| Compound | Method | d_min (film–substrate) [Å] | Interface dipole Δ [eV] |
|---|---|---|---|
| body-centered cubic Mo(100) on a tetragonal Ba₃SiO₅(001) substrate | r2SCAN+rVV10 | 2.06 | 3.44 |